## PdS2 [P21/c]
r2SCAN+rVV10 results
incompressibility: 52 GPa

## TiSiSb [P4/nmm]
DFT-r2SCAN results
incompressibility: 117 GPa

## Mg2FeAsO6 [R3]
r2SCAN+U results
incompressibility: 186 GPa

## Sr3Te2S [I4/mmm]
r2SCAN+rVV10 results
incompressibility: 40 GPa

## BaGa2O4 [P63]
DFT-r2SCAN results
incompressibility: 80 GPa

## La2SnSe [Cmcm]
r2SCAN+rVV10 results
incompressibility: 66 GPa

## YAlSe3 [Pm]
r2SCAN+rVV10 results
incompressibility: 33 GPa

## rock-salt SnAs [Fm-3m], at 2 GPa
PET-OMAD-S (machine-learned potential) results
incompressibility: 78 GPa